Simulation summary

magnesium cadmium zinc oxide MgCdZn₂O₄ [Amm2]; MACE-MPA-0+D3(BJ) (machine-learned potential); conventional cell volume 219.3 Å³; number of atoms in the cell 16